Computed values

G0W0@r2SCAN run on orthorhombic InLaO3 finished: calculated Eg,dir − Eg (G0W0, no excitonic effects) = 0.00 eV